First-principles data

| formula | space group | case | theory | remark | result |
|---|---|---|---|---|---|
| C12H32Br2CoO10 | P-1 | - | r²SCAN+rVV10 | - | elastic stiffness constant C44 7.3 GPa; elastic stiffness constant C55 5.3 GPa; elastic stiffness constant C66 6.2 GPa; elastic stiffness constant C14 1.0 GPa; elastic stiffness constant C15 -1.0 GPa; elastic stiffness constant C16 2.6 GPa |
| Fe11O12 | P-1 | - | HSE06 | - | average volume per atom 10.2 Å³/atom |
| τ-B6Co20Ti3 | - | - | r2SCAN | - | B_0 238 GPa |
| Ag2La3Si4 | C2/m | - | r2SCAN | - | ⟨q_Bader⟩(La) 1.53 e; ⟨q_Bader⟩(Ag) -0.73 e; ⟨q_Bader⟩(Si) -0.78 e |
| BaSb2B2O7 | R32 | interstitial H, in the growth that favours it most | r²SCAN with HSE06 band edges | - | defect formation energy ΔH_D,q (q = +1, E_F = E_V) -1.12 eV; defect formation energy ΔH_D,q (q = -1, E_F = E_V) 4.87 eV |
| CuAu(101) on TiO2(001) (anatase structure) | - | - | r²SCAN+rVV10 with HSE06 band edges | - | n-type Schottky barrier 0.26 eV |
| Al3BC3 | P63cm | vacancy on the C sublattice, Wyckoff position 6c at (0.33, 0, 0.02), growth conditions giving the defect its lowest formation energy | r²SCAN with HSE06 band edges | further charges may be stable | defect formation energy ΔH_D,q (q = +2, E_F = E_V) 0.39 eV; defect formation energy ΔH_D,q (q = +1, E_F = E_V) 1.69 eV; defect formation energy ΔH_D,q (q = 0, E_F = E_V) 3.49 eV; defect formation energy ΔH_D,q (q = -1, E_F = E_V) 5.96 eV; defect formation energy ΔH_D,q (q = -2, E_F = E_V) 9.03 eV |
| A15 Nb3Rh | - | -1% axial strain in the [110] direction | PET-OMat-S (machine-learned potential) | - | softest optical mode frequency at q = 0 (negative if unstable) 116.8 cm⁻¹ |
| InCr5Se8 | C2/m | - | r2SCAN | - | effective valence band density of states (300 K) 5.2e+19 per cm³; energy separation to the next valence band of the same spin 0.12 eV; energy distance to the opposite-spin VBM 0.31 eV |
| CsF10Pu3 | C2/m | - | r²SCAN+U | - | E above hull 32 meV/atom; crystallographic density D_x 7.68 g/cm^3 |
| Ba3AlO4F | I4/mcm | - | vdW-DF3-opt2 | - | average volume per atom 16.6 Å³/atom |
| Sr2Bi2O2S3 | C2/m | Sn on Bi's site, in the growth that favours it most | r²SCAN with HSE06 band edges | - | defect formation energy ΔH_D,q (q = +1, E_F = E_V) 0.33 eV; defect formation energy ΔH_D,q (q = -1, E_F = E_V) 1.95 eV |
| GaK2NpO6 | Fm-3m | - | HSE06 | - | calculated smallest valence-to-conduction band separation at the same k-point 2.69 eV; calculated electronic band gap E_g with SOC included 2.31 eV; calculated smallest same-k valence-to-conduction gap with SOC 2.33 eV |
| KNaNdNbO5 | P4/nmm | - | r2SCAN | - | 1D u_rms(K) at 298 K 0.163 angstrom; 1D u_rms(Na) at 298 K 0.094 angstrom; 1D u_rms(Nd) at 298 K 0.075 angstrom; 1D u_rms(Nb) at 298 K 0.069 angstrom; 1D u_rms(O) at 298 K 0.098 angstrom |
| ordered Mg0.5Cd0.5Te | P4/mmm | - | r2SCAN | - | calculated band gap E_g 0.00 eV |
| BeSiTe4Tl2 | I-42m | - | r²SCAN+rVV10 | - | electric field gradient (EFG) V_zz at silicon nuclei -0.054 ×10²¹ V/m²; EFG asymmetry parameter η at the Si site 0.00; electric field gradient (EFG) V_zz at tellurium nuclei 39.2 ×10²¹ V/m²; EFG asymmetry parameter η at the Te site 0.16 |
| CaMn2O6Sr | Pmc21 | - | r²SCAN+U | - | electron effective mass m_e* along the b direction 0.51 m_0; c-axis electron effective mass 0.52 m_0; m_e*[100] 0.52 m_0 |
| InO2W | C2/m | - | r²SCAN+U | - | dω/dP of the highest-frequency phonon 8.7 cm-1/GPa; mode gamma of the highest-energy phonon 1.56; γ_min for phonon modes with ω ≥ 50 cm-1 0.09; K 85 GPa |
| interstitial F at the Er3Si5(11-21)/Si(001) interface | - | 1.69×10¹⁴ atoms/cm² | HSE06 | a lone dopant may differ; an idealized interface; the same calculation in r2SCAN failed its lab check | E_seg (from bulk Si) -2.68 eV; E_seg (relative to bulk Er3Si5) -0.71 eV; ΔE for impurity transfer (bulk Si → bulk Er3Si5) -1.97 eV |
| Bi6O16P2Ti | C2 | holes | HSE06 with spin–orbit coupling | - | thermopower at 600 K for a doping level of 1e+18 cm⁻³ 798 μV/K; thermopower at 600 K for a doping level of 1e+19 cm⁻³ 599 μV/K; thermopower at 600 K for a doping level of 1e+20 cm⁻³ 401 μV/K; thermopower at 600 K for a doping level of 1e+21 cm⁻³ 204 μV/K |
| Cu4Ni | I4/mmm | - | vdW-DF-cx | - | average DOS within approximately ±0.2 eV of the Fermi level 0.521 states/eV per atom |
| GeTe4Zn2 | I-42m | - | PBEsol+D3(BJ) | - | calculated band gap E_g 0.68 eV |
| h-BN | P63/mmc | C replacing N neighboring a vacancy on the B sublattice | HSE06 | C_N–v_B(+1) can rearrange into a lower defect; C_N–v_B can rearrange into a lower defect | (+1/-1) defect level above the top of the valence band 2.74 eV; (+1/-1) defect level below the bottom of the conduction band 2.82 eV |
| YBiI6 | C2 | - | r²SCAN+rVV10 | - | shear elastic modulus 6.8 GPa; modulus of elasticity 17.0 GPa; Poisson coefficient 0.25; crystallographic density D_x 5.12 g/cm^3; bulk modulus of elasticity 11.4 GPa; elastic anisotropy (universal index) 0.38 |